RaCuFeCmO5 (P4mm)
functional: r2SCAN+U
calculated lowest direct bandgap: 0.56 eV
calculated Eg (with SOC): 0.00 eV

Ge7Si9 (P1)
functional: DFT-HSE06
calculated lowest direct bandgap: 1.10 eV
calculated Eg (with SOC): 1.00 eV

RuLiCs2Cl6 (P-3m1)
functional: DFT-HSE06
calculated lowest direct bandgap: 2.12 eV

cobalt(II) tetrafluoroborate (C2/c)
functional: r2SCAN+U+rVV10
calculated lowest direct bandgap: 4.33 eV

Al2Ca5Ge2N8 (Pbcn)
functional: DFT-HSE06
calculated lowest direct bandgap: 3.57 eV
calculated Eg (with SOC): 3.57 eV

MnAg2KCl8 (P-1)
functional: DFT-HSE06
calculated lowest direct bandgap: 1.29 eV

Tl4Nb2S11 (P-1)
functional: r2SCAN+D4
calculated lowest direct bandgap: 1.42 eV

InYS3 (Pnma)
functional: r2SCANh
calculated lowest direct bandgap: 2.73 eV
calculated Eg (with SOC): 2.73 eV
density: 4.52 g/cc
signed distance to the hull of all other phases (positive above): 55 meV atom⁻¹